Simulation summary

r²SCAN run on ZnMnSb (space group No. 11) finished: E_hull = 38 meV/atom, DOS at the Fermi level = 0.40 per eV per atom, γ_band = 2.82 mJ/(mol K²), ρ = 7.09 g/cm3, formation energy per atom including spin-orbit coupling = -0.124 eV/atom; vs experimental value: ZnMnSb (ZrSiSe type, P4/nmm): density = 7.11 g/cm³ (refined occupancies Mn 0.889, Zn 0.942, X-ray diffraction)
r²SCAN run on Nb3V8In (space group P3m1) finished: E_hull = 76 meV/atom, energy of cohesion = 4.93 eV/atom, DOS at the Fermi level = 1.00 per eV per atom, γ_band = 28.2 mJ/(mol K²), ρ = 7.28 g/cm3
r²SCAN+rVV10 run on amorphous Hf53Ba35Zr12 oxide (remark: a learned potential made the glass) finished: lattice vibrational entropy at 300 K = 2.91 k_B per atom, zero-point energy = 59.1 meV/atom
PBEsol+DMFT run on NiRhLaSi2 (space group No. 119) finished: Sommerfeld coefficient = 12.625 mJ/(mol K²)
r²SCAN, harmonic, at constant volume run on TiNi8Ga3 (space group Pmma) finished: r2SCAN harmonic phonon heat capacity at 298 K = 277 J/(mol K)
r²SCAN run on Au7Pt3 (space group No. 12) finished: E_hull = 36 meV/atom, energy of cohesion = 4.06 eV/atom, DOS at the Fermi level = 0.40 per eV per atom, γ_band = 9.5 mJ/(mol K²), ρ = 19.43 g/cm3, formation energy per atom including spin-orbit coupling = 0.033 eV/atom
r²SCAN run on Al5CuSe8 (space group No. 216) finished: heat capacity at constant volume (50 K) = 83 J/(mol K), heat capacity at constant volume (100 K) = 196 J/(mol K), heat capacity at constant volume (200 K) = 291 J/(mol K), heat capacity at constant volume (298 K) = 321 J/(mol K), heat capacity at constant volume (600 K) = 342 J/(mol K), heat capacity at constant volume (1000 K) = 346 J/(mol K)
r²SCAN+DMFT at 600 K with a fixed double counting run on Co2PtCu2 (space group Pmma) finished: smaller of the magnetic-ion shares of the valence and conduction band edge states in DMFT, taken as 0 when no gap exists or a wide band sets it = 0.00 %, electronic heat capacity coefficient by DMFT = 32.0 mJ/(mol K²)